We ran r2SCAN+rVV10 on LiInSi₂Se₆ (space group I4̄2d) and found that its ρ_calc is 4.29 g/cc, its ΔE vs. competing phases is 32 meV/atom and its energy of cohesion is 3.70 eV per atom.

When Lu₂Pt₆B (space group Fm3̄m) is calculated with DFT-r2SCAN, the ρ_calc is 17.78 g/cc, the energy of cohesion is 6.50 eV per atom and the electronic DOS g(EF) is 0.84 per eV per atom.